First-principles data

rhombohedral HfP2S6 (R3) by vdW-DF3-opt2 → formation energy from the elements -0.7 eV/atom